Simulation summary

* CdZn3Se4 (P-4m2): r²SCAN+rVV10 dω/dP of the highest-frequency phonon 4.2 cm-1/GPa, mode Grüneisen parameter of the highest-frequency phonon 1.16, lowest mode gamma of vibrations at 50 cm-1 or higher -1.1, incompressibility 64 GPa
* antiperovskite InTi₃C (Pm-3m): r²SCAN dω/dP of the highest-frequency phonon 6.7 cm-1/GPa, mode Grüneisen parameter of the highest-frequency phonon 1.65, lowest mode gamma of vibrations at 50 cm-1 or higher 1.15, incompressibility 157 GPa
* AgPd₂Ca₂ (Immm): r²SCAN dω/dP of the highest-frequency phonon 6.5 cm-1/GPa, mode Grüneisen parameter of the highest-frequency phonon 2.04, lowest mode gamma of vibrations at 50 cm-1 or higher 0.5, incompressibility 68 GPa